Simulation summary

Q: What does PET-OMAD-S+D3(BJ) (machine-learned potential) give for barium hafnium sulfide (space group P4mm)?
A: The cell volume (Z = 1) is 117.6 Å³ and the volume per atom is 23.51 Å³.

Task: estimate the r2SCAN+rVV10 result for BiY₄Se₂ (space group Cmcm).
Answer: unit cell volume (28 atoms) 752.9 Å³

Task: estimate the r²SCAN result for Al₂La₆O (space group Fm3̄m).
Answer: cell volume V (36 atoms) 1035 Å³ and volume per atom 28.74 Å³

Q: What does GGA-PBEsol give for Ni₄Fe₃W (space group I4/mmm)?
A: The volume of the conventional unit cell (Z = 2) is 178.1 Å³ and the volume per atom is 11.13 Å³.

Task: estimate the r2SCAN+rVV10 result for NaCd2InS4 (space group Cm).
Answer: volume of the unit cell 409.4 Å³ and number of atoms in the cell 16

Q: What does PET-OMAD-S (machine-learned potential) give for SnCdPbS₃ (space group P3m1)?
A: The cell volume V is 137.3 Å³, the number of atoms in the cell is 6 and the volume per atom is 22.89 Å³.

Task: estimate the r²SCAN result for Hg₂Cd₃S₅ (space group Imm2).
Answer: unit-cell volume 514.7 Å³ and number of formula units Z 2

Q: What does r2SCAN+U+rVV10 give for MnBaO₂I (space group Cmcm)?
A: The unit cell volume is 472.8 Å³, the number of atoms in the cell is 20 and the volume per atom is 23.64 Å³.

Q: What does GGA-PBEsol give for RbCaClBr2 (space group Cmcm)?
A: The volume of the unit cell (20 atoms) is 626.1 Å³ and the volume per atom is 31.30 Å³.

Task: estimate the r²SCAN result for Zn₁₅Mn₂La₂ (space group R3̄m).
Answer: unit cell volume (hexagonal axes) 935.9 Å³ and number of formula units Z 3

Task: estimate the HSE result for LaNa₃O₃ (space group R3̄).
Answer: unit cell volume (hexagonal axes) 657.3 Å³ and number of atoms in the cell 42

Task: estimate the r²SCAN result for PtCuCo₂W₂Ti₂ (space group Fmmm).
Answer: conventional cell volume (Z = 4) 436.3 Å³

Q: What does r2SCAN+rVV10 give for molybdenum trioxide-II?
A: The cell volume (Z = 2) is 98.41 Å³.

Q: What does GGA-PBEsol give for Pt₂CoTi₃GeSi₂ (space group Amm2)?
A: The cell volume is 255.8 Å³, the number of formula units Z is 2 and the volume per atom is 14.21 Å³.

Task: estimate the SevenNet-l3i5 (machine-learned potential) result for copper germanium selenide (space group Cm).
Answer: cell volume (Z = 4) 538.1 Å³

Task: estimate the rVV10 result for CrNbSe4 (space group P-6m2) (remark: doubtful).
Answer: unit cell volume (Z = 1) 127.6 Å³ and volume per atom 21.26 Å³

Q: What does r²SCAN give for PbSrO₂ (space group C2/c)?
A: The unit cell volume (Z = 4) is 284.8 Å³.

Task: estimate the HSE result for ZnPtAgHf (space group I4̄m2).
Answer: cell volume 135.2 Å³ and number of atoms in the cell 8

Q: What does vdW-DF-C09 give for iron(III) niobate (space group I4̄m2) (remark: not the ground state)?
A: The cell volume is 147.3 Å³ and the number of atoms in the cell is 12.

Q: What does r2SCAN0 give for In₂Ag₂SeSTe₂ (space group C2)?
A: The unit cell volume (16 atoms) is 475.0 Å³ and the volume per atom is 29.69 Å³.

Task: estimate the PBEsol+D3 result for LiAlO2 (space group P63/mmc).
Answer: unit cell volume (Z = 2) 78.30 Å³

Q: What does GGA-PBE give for CsCl-type RuTi?
A: The conventional cell volume (Z = 1) is 29.20 Å³.

Q: What does r²SCAN give for GaPdYCa (space group F4̄3m)?
A: The unit-cell volume is 357.6 Å³ and the number of atoms in the cell is 16.

Q: What does SevenNet-0 (machine-learned potential) give for NbTaSe₅ (space group I4mm)?
A: The cell volume V is 570.3 Å³ and the number of atoms in the cell is 14.